Calculated properties

| crystal | symmetry | theory | result |
|---|---|---|---|
| Sn2Si3C5 | No. 8 | PBE | unit cell volume (20 atoms) 252.2 Å³ |
| In2GaAl2P3Sb2 | No. 5 | PBEsol | unit cell volume (40 atoms) 1021 Å³ |
| TiSe3 | No. 11 | r²SCAN+rVV10 | unit cell volume 174.4 Å³; number of formula units Z 2 |
| TiSiO4 | F-43m | LDA | unit cell volume (Z = 4) 482.2 Å³; volume per atom 20.09 Å³ |